First-principles data

Formula & Space group & Functional & Result \\
\hline
Zr4Co2In5 & P2/m & r2SCAN & unit-cell volume (Z = 1) 223.3 Å³; volume per atom 20.30 Å³ \\
In3PAs2 & Imm2 & RPBE & unit-cell volume 358.2 Å³; number of atoms in the cell 12 \\
ordered Sn1.5Ge1.5C & R3m & HSE06 & unit-cell volume (hexagonal axes, 24 atoms) 456.8 Å³ \\
Au & Fm-3m & PBE & unit-cell volume (4 atoms) 71.66 Å³; volume per atom 17.91 Å³ \\
MnCoNi2 & Pmmm & PBE & unit-cell volume (Z = 1) 44.97 Å³; volume per atom 11.24 Å³ \\
CsInCl4 & R-3m & SevenNet-l3i5 (machine-learned potential) & unit-cell volume (hexagonal axes, 18 atoms) 577.1 Å³; volume per atom 32.06 Å³ \\
La2SiBr2 & P-3m1 & rev-vdW-DF2 & unit-cell volume 164.7 Å³; number of formula units Z 1 \\
PbSi3C4 & P3m1 & PBEsol & unit-cell volume (Z = 1) 96.85 Å³ \\
SiGe2 & P-3m1 & LDA & unit-cell volume 126.0 Å³; number of formula units Z 2 \\
pyrochlore Y2Ti2O7 & - & SCAN & unit-cell volume 1025 Å³; number of atoms in the cell 88; volume per atom 11.65 Å³ \\
In2GaScN4 & Pm & PBEsol & unit-cell volume (8 atoms) 112.8 Å³; volume per atom 14.10 Å³ \\
In2SbP & P-4m2 & WC & unit-cell volume 121.2 Å³; number of atoms in the cell 4 \\
LuPdAs & P-62m & r2SCAN & unit-cell volume 165.4 Å³; number of formula units Z 3 \\
Ti2Ta3Ge3 & P63/mcm & r2SCAN & unit-cell volume (Z = 2) 257.1 Å³ \\
Cu2In3Sn & Pn-3m & r2SCAN & unit-cell volume (12 atoms) 252.8 Å³ \\
BeCd2S2Se & Imm2 & r2SCAN & unit-cell volume (Z = 2) 267.9 Å³ \\